First-principles data

Compound	Space group	Method	Result
K3Cr(O2)4	I-42m	DFT (r2SCAN)	unit cell volume 338.6 Å³; number of formula units Z 2
Bi2AlIn	R3m	DFT (r2SCAN)	unit cell volume (hexagonal axes) 848.6 Å³; number of atoms in the cell 24; volume per atom 35.36 Å³
Pb2Hf2Sr2As	Cc	PET-OMAD-S (machine-learned potential)	unit cell volume (Z = 4) 770.5 Å³; volume per atom 27.52 Å³
BiY3O4Br4	P4mm	DFT (r2SCAN)	unit cell volume 255.1 Å³; number of atoms in the cell 12; volume per atom 21.26 Å³
IrW2Ta2	I4/mmm	DFT (r2SCAN)	unit cell volume 163.9 Å³; number of formula units Z 2; volume per atom 16.39 Å³
Heusler AlPd2Zr	-	MACE-MPA-0 (machine-learned potential)	unit cell volume (16 atoms) 271.3 Å³
BiNiDy	F-43m	DFT (r2SCAN)	unit cell volume (12 atoms) 265.6 Å³
Si2GeC	P-4m2	DFT (r2SCAN)	unit cell volume (4 atoms) 60.25 Å³
NbTiO4	I-4m2	DFT (r2SCAN)	unit cell volume (12 atoms) 148.5 Å³
Zn4S3Se	P-4m2	BLYP+U	unit cell volume 171.0 Å³; number of formula units Z 1; volume per atom 21.38 Å³
Fe2La2SiGe3	Pm	DFT (PBEsol)	unit cell volume 146.7 Å³; number of formula units Z 1; volume per atom 18.34 Å³
ZrTi3Mo6Cr2	R3m	DFT (PBEsol)	unit cell volume (hexagonal axes) 573.7 Å³; number of formula units Z 3
AgLuO2	P63/mmc	hybrid DFT (HSE06)	unit cell volume 126.6 Å³; number of formula units Z 2
VWSi4	C2/m	MACE-MPA-0 (machine-learned potential)	unit cell volume 158.1 Å³; number of formula units Z 2; volume per atom 13.18 Å³
CaLaAsTe	R3m	DFT (PBEsol)	unit cell volume (hexagonal axes) 359.6 Å³; number of formula units Z 3
ZnSr2Si	Amm2	DFT (r2SCAN)	unit cell volume 237.8 Å³; number of formula units Z 2
NbMo2	Cmmm	PET-OMAD-S (machine-learned potential)	unit cell volume 191.6 Å³; number of atoms in the cell 12
cubic gallium(III) antimonide	-	DFT (PBEsol)	unit cell volume 227.8 Å³; number of atoms in the cell 8
silicon(IV) oxide	P212121	DFT (r2SCAN)	unit cell volume (72 atoms) 1080 Å³
BiAgSr	P63/mmc	r2SCAN+rVV10	unit cell volume 177.2 Å³; number of atoms in the cell 6
AgNb	Pmma	PET-OMAD-S (machine-learned potential)	unit cell volume (4 atoms) 68.08 Å³; volume per atom 17.02 Å³
SnGaNi	Pnma	DFT (r2SCAN)	unit cell volume (12 atoms) 201.8 Å³
RuV2	I4/mmm	r2SCAN+rVV10	unit cell volume (Z = 2) 78.54 Å³
Rb4IrSbCl12	P4/mmm	r2SCAN+rVV10	unit cell volume (Z = 1) 484.9 Å³